First-principles data

When the (110) surface plane of orthorhombic TcMn<sub>2</sub>C [No. 62] is calculated with RPBE, the E<sub>ads</sub>(N) from RPBE is -1.17 eV.

When the (001) surface plane of orthorhombic Co<sub>4</sub>GeB [No. 62] is calculated with RPBE, the E<sub>ads</sub>(N) from RPBE is -0.25 eV.

When the (0001) surface plane of trigonal La<sub>4</sub>Ir<sub>11</sub> [No. 164] (slab: large) is calculated with RPBE, the E<sub>ads</sub>(N) from RPBE is -0.71 eV, the E<sub>ads</sub>(O) from RPBE is -1.17 eV and the nitrogen adsorption energy minus oxygen adsorption energy calculated with the RPBE functional is 0.46 eV.